Calculated properties

- TiCoSi in Pnma, neutral Co vacancy, Co-rich: DFT (r2SCAN) ΔE_f 2.14 eV
- CdHg3Pb2Si2P8 in C2, no. 5: PET-OMAD-S (machine-learned potential) frequency of the lowest Γ-point optical mode (negative values denote imaginary frequencies) 31.74 cm⁻¹
- Ba8SrB6N12 in Pm-3m, no. 221, p-type carriers: HSE06+SOC Seebeck coefficient at 600 K and a carrier concentration of 1e+18 cm⁻³ 734 uV/K, Seebeck coefficient at 600 K and a carrier concentration of 1e+19 cm⁻³ 536 uV/K, Seebeck coefficient at 600 K and a carrier concentration of 1e+20 cm⁻³ 340 uV/K, Seebeck coefficient at 600 K and a carrier concentration of 1e+21 cm⁻³ 162 uV/K
- Cu3Au(111)/V2C(110): r²SCAN+rVV10 reversible work per unit area to separate the interface into two free surfaces 3.27 J m-2, adhesion work (no more than twice the surface energy of the metal) 3.26 J m-2, θ_c 0 degrees, interfacial distance 1.72 Å
- TiTcRuSb in F-43m: DFT (r2SCAN) cell volume per atom 15.4 Å³/atom
- LaNbO4 in I41/a: PBEsol, at the ground state's structure predicted Ce³⁺ 5d level position below the host CBM 0.13 eV
- Th6BCl15 in Im-3m: hybrid DFT (HSE06) maximum absolute local magnetic moment on B (atomic-sphere integration) 0.10 Bohr magnetons
- berlinite (AlPO4) in P3121, Be on Al's site: hybrid DFT (HSE06) (remark: further charges may be stable) charge-state transition level (0/-) referenced to the VBM 1.36 eV, charge-state transition level (0/-) under the CBM 6.35 eV